When SrIrGa4 (Cmcm) is calculated with r²SCAN, the states at the Fermi level is 0.38 per eV per atom. When CaMgPtGa (Cmc21) is calculated with r²SCAN, the states at the Fermi level is 0.39 per eV per atom. We ran r²SCAN on Y3PtAl3Si2 (P-62m) and found that its states at the Fermi level is 0.41 per eV per atom. We ran r²SCAN on WPt5 (P-62m) and found that its states at the Fermi level is 1.03 per eV per atom. We ran r²SCAN on Y2RhSb (P21/m) and found that its states at the Fermi level is 0.20 per eV per atom. When HfCo6Ga5 (Cmmm) is calculated with r²SCAN, the states at the Fermi level is 0.28 per eV per atom. When V12FeAl3 (Pmmm) is calculated with r²SCAN, the states at the Fermi level is 1.06 per eV per atom. We ran r²SCAN on Pd3Te (I-4) and found that its states at the Fermi level is 0.35 per eV per atom. We ran r²SCAN on EuAu3In3 (Pmmn) and found that its states at the Fermi level is 0.41 per eV per atom. We ran r²SCAN on TiNi4Ga (C2/m) and found that its states at the Fermi level is 0.54 per eV per atom. We ran r²SCAN on MgFe3Ru3P4 (P-6m2) and found that its states at the Fermi level is 0.40 per eV per atom. When FrYbMnSe3 (Cmcm) is calculated with r2SCAN+rVV10, the states at the Fermi level is 0.56 per eV per atom. When Ag6AlSn (P4/mmm) is calculated with r²SCAN, the states at the Fermi level is 0.29 per eV per atom. When SrCaCuGe2Si (Fmmm) is calculated with r²SCAN, the states at the Fermi level is 0.16 per eV per atom. We ran r2SCAN+rVV10 on Ba7BiSe5 (Cmcm) and found that its states at the Fermi level is 0.13 per eV per atom. When Ca8Sb5S (I-4) is calculated with r2SCAN+rVV10, the states at the Fermi level is 0.46 per eV per atom.